DFT results

formula & space group & theory & result \\
\hline
ZnCa4O5 & I4 & r2SCAN meta-GGA & unit cell volume (20 atoms) 262.7 Å³ \\
SnAl2PbO6 & P4/mmm & DFT (PBEsol) & cell volume (10 atoms) 104.4 Å³ \\